Computed values

According to r²SCAN, TiTa$_{6}$Nb$_{5}$ (Immm) has a spectral extent of optical hyperbolicity of 0.00 eV and an average imaginary part of the interband relative permittivity (800–2500 nm) of 29.
According to r2SCAN+rVV10 with HSE06 band edges, Sb vacancy in InSbS (C2/m) has a zero-phonon line for electron capture in charge state 0 of 0.88 eV, an E$_{rel}$ (e⁻ capture at q = 0) of 0.22 eV, a mean energy of the phonons coupled to electron capture by a center of charge 0 of 17 meV, a lower-bound Huang-Rhys factor for capture of an electron by the defect with charge 0 of 12.5, a classical electron capture barrier for charge state 0 of 0.51 eV and a peak emission energy E$_{em}$ for electron capture at charge 0 (if radiative) of 0.66 eV.
According to r²SCAN, Ba$_{2}$SbO$_{4}$ (I4/mmm) has a wavelength of the reflectance dip of 610 nm and a reflectivity at the bottom of the spectral dip of 5 %.
According to r²SCAN, the (0 1 0) face of manganese ditelluride (MnTe$_{2}$) (Pnnm) (outermost layer Te, subsurface Mn) has a work function of 4.41 eV.
According to r2SCAN+rVV10, F$\bar{4}$3m cadmium telluride (110) on a Pn$\bar{3}$m SiC$_{2}$N$_{4}$(110) substrate has a work of separation (WoS) of 0.301 J/m², a minimum interfacial distance of 2.24 Å and an interface dipole of -0.00365 eV.
At the MACE-MPA-0+D3(BJ) (machine-learned potential) level, ZnCdHgO3 (P1) shows a bulk modulus of 104 GPa.
At the PET-OMat-S (machine-learned potential) level, LiScPdGe (F$\bar{4}$3m) shows a volume per atom of 15.6 A^3/atom.
At the r²SCAN level, V$_{3}$S$_{5}$ (P1) shows a bulk modulus of 59 GPa.